Computed values

At the DD-RSH-CAM level, the O vacancy in ordered Hg0.5Cd0.5O [C2/m, #12] (remark: further charges may be stable; The perfect crystal gains by a distortion that a defect or a carrier set off in another calculation, so it is probably unstable at 0 K, and these numbers are for the undistorted form) shows a zero-phonon line for hole capture in charge state 0 of 1.60 eV, a reorganisation energy λ for hole capture by a centre of charge 0 of 0.42 eV, a mean phonon energy E_ph for capture of a hole by the 0 charge state of 31 meV, a lower limit of the Huang-Rhys parameter for hole capture at q = 0 of 13.4, a classical NMP hole-capture barrier (initial charge state 0) of 0.84 eV and a vertical emission energy for radiative hole capture by the 0 state of 1.18 eV.
At the r2SCAN+rVV10 with HSE06 band edges level, F on Te's site in AgCuAl2Te4 [I-42m] shows a zero-phonon line for hole capture in charge state 0 of 1.03 eV, a reorganisation energy λ for hole capture by a centre of charge 0 of 0.29 eV, a mean phonon energy E_ph for capture of a hole by the 0 charge state of 17 meV, a lower limit of the Huang-Rhys parameter for hole capture at q = 0 of 17.0, a classical NMP hole-capture barrier (initial charge state 0) of 0.46 eV and a vertical emission energy for radiative hole capture by the 0 state of 0.73 eV.
At the r2SCAN with HSE06 band edges level, interstitial Bi in Bi6SeO12 [R-3] (remark: further charges may be stable) shows a ZPL energy for electron capture by the +2 charge state of 2.06 eV, a relaxation energy E_rel (electron capture, initial charge +2) of 0.64 eV, a mean energy of the phonons coupled to electron capture by a center of charge +2 of 54 meV, a Huang–Rhys factor (lower bound) for electron capture in the +2 charge state of 11.9, a classical electron capture barrier for charge state +2 of 0.78 eV and an E_em (radiative e⁻ capture, initial charge +2) of 1.41 eV.
At the r2SCAN+rVV10 with HSE06 band edges level, interstitial Se in MgZnSe2 [Pna21] shows a zero-phonon line for hole capture in charge state -2 of 2.47 eV, a reorganisation energy λ for hole capture by a centre of charge -2 of 0.79 eV, a vertical emission energy for radiative hole capture by the -2 state of 1.68 eV and an emission bandwidth at 300 K for hole capture by a center of charge -2 of 0.48 eV.
According to r2SCAN with HSE06 band edges, a F dopant on an O site in BaPd(SO4)2 [C2/m, #12] (Wyckoff 4i, at 0.36 0 0.03 in direct coordinates) has a zero-phonon line for hole capture in charge state 0 of 2.16 eV, a reorganisation energy λ for hole capture by a centre of charge 0 of 0.76 eV, a mean phonon energy E_ph for capture of a hole by the 0 charge state of 70 meV, a lower limit of the Huang-Rhys parameter for hole capture at q = 0 of 10.9, a classical NMP hole-capture barrier (initial charge state 0) of 0.64 eV and a vertical emission energy for radiative hole capture by the 0 state of 1.40 eV.
According to r2SCAN with HSE06 band edges, an Y dopant on a Sr site in strontium selenite [P2_1/m, #11] has a zero-phonon line for hole capture in charge state 0 of 3.48 eV, a reorganisation energy λ for hole capture by a centre of charge 0 of 2.09 eV, a mean phonon energy E_ph for capture of a hole by the 0 charge state of 43 meV, a lower limit of the Huang-Rhys parameter for hole capture at q = 0 of 48.2, a classical NMP hole-capture barrier (initial charge state 0) of 0.23 eV and a vertical emission energy for radiative hole capture by the 0 state of 1.39 eV.
According to r2SCAN with HSE06 band edges, a Co dopant on an Al site in CdAl4As4Se [R3m, #160] (Wyckoff site 3a, x = 0, y = 0, z = 0.4) has a ZPL energy for electron capture by the 0 charge state of 1.46 eV, a relaxation energy E_rel (electron capture, initial charge 0) of 0.23 eV, a mean energy of the phonons coupled to electron capture by a center of charge 0 of 33 meV, a Huang–Rhys factor (lower bound) for electron capture in the 0 charge state of 7.0, a classical electron capture barrier for charge state 0 of 1.62 eV and an E_em (radiative e⁻ capture, initial charge 0) of 1.23 eV.
At the r2SCAN+rVV10 with HSE06 band edges level, a Br self-interstitial in α-titanium nitride bromide shows a zero-phonon line for hole capture in charge state -1 of 0.89 eV and a classical NMP hole-capture barrier (initial charge state -1) of 0.00 eV.